First-principles data

| Crystal | Space group | Method | Result | experiment |
|---|---|---|---|---|
| alpha-Nb2C | No. 62 | DFT-r2SCAN | molar heat capacity at constant volume at 50 K 7.2 J/(mol K); molar heat capacity at constant volume at 100 K 26.4 J/(mol K); molar heat capacity at constant volume at 200 K 48.0 J/(mol K); molar heat capacity at constant volume at 298 K 58.5 J/(mol K); molar heat capacity at constant volume at 600 K 69.9 J/(mol K); molar heat capacity at constant volume at 1000 K 72.9 J/(mol K) | Nb2C (β): heat capacity 63.6 J/(mol K) (298.15 K, low-temperature calorimetry) |
| Ti2Au2AlIn | No. 38 | PBEsol+DMFT | Sommerfeld coefficient γ 18.030 mJ/(mol K²) | - |
| V2MnCoIr2Al2 | P-4m2 | DFT-r2SCAN | energy above the ground-state hull 44 meV atom⁻¹; E_coh per atom 5.47 eV per atom; D(E_F) 0.49 per eV per atom; bare Sommerfeld coefficient 9.28 mJ/(mol K²); theoretical density 10.28 g/cc; SOC-corrected formation energy -0.621 eV per atom | - |
| VCl3 | No. 2 | r2SCAN+U+rVV10 | phonon contribution to the entropy (T = 50 K) 12.0 J/(mol K); phonon contribution to the entropy (T = 100 K) 37.6 J/(mol K); phonon contribution to the entropy (T = 200 K) 84.8 J/(mol K); phonon contribution to the entropy (T = 298 K) 119.2 J/(mol K); phonon contribution to the entropy (T = 600 K) 185.6 J/(mol K); phonon contribution to the entropy (T = 1000 K) 235.6 J/(mol K) | VCl3 (R-3): standard entropy 31.3 cal/(mol K) (298 K) |